Computed values

| Formula | Symmetry | Theory | Result | expt. |
|---|---|---|---|---|
| CsAgCu2Se2 | C2/m | r2SCAN+rVV10 | E$_{hull}$ 74 meV/atom; cohesive energy per atom 3.42 eV per atom; mass density 4.91 g/cm³ | - |
| tetragonal thallium monoselenide | - | r2SCAN+rVV10 | E$_{hull}$ 0.0 meV/atom; cohesive energy per atom 2.90 eV per atom; mass density 8.32 g/cm³; formation enthalpy with spin-orbit coupling -0.329 eV per atom | density 8.2 g/cm³ (tetragonal), formation enthalpy -61.3 kJ/mol (298 K) |
| BaMn$_{2}$FeH$_{8}$ | P$\bar{3}$ | DFT (r2SCAN) | E$_{hull}$ 0.0 meV/atom; cohesive energy per atom 2.95 eV per atom; mass density 4.28 g/cm³ | - |
| rubidium thallium silver bromide (Rb2TlAgBr6) | #14 | r2SCAN+rVV10 | E$_{hull}$ 0.0 meV/atom; cohesive energy per atom 2.77 eV per atom; mass density 4.96 g/cm³; formation enthalpy with spin-orbit coupling -1.157 eV per atom | - |
| Tl2PbCl8 | C2/m | r2SCAN+rVV10 | E$_{hull}$ 71 meV/atom; cohesive energy per atom 2.67 eV per atom; mass density 4.78 g/cm³; formation enthalpy with spin-orbit coupling -0.969 eV per atom | - |
| RbMgGaF$_{6}$ | Imma | DFT (r2SCAN) | E$_{hull}$ 0.0 meV/atom; cohesive energy per atom 4.48 eV per atom; mass density 3.71 g/cm³ | - |
| K$_{2}$TeF$_{7}$ | C2/c | DFT (r2SCAN) | E$_{hull}$ 69 meV/atom; cohesive energy per atom 3.52 eV per atom; mass density 3.42 g/cm³; formation enthalpy with spin-orbit coupling -2.501 eV per atom | - |
| Rb$_{2}$ReCl$_{4}$F$_{2}$ | C2/m | r2SCAN+rVV10 | E$_{hull}$ 41 meV/atom; cohesive energy per atom 3.87 eV per atom; mass density 4.22 g/cm³; formation enthalpy with spin-orbit coupling -2.006 eV per atom | - |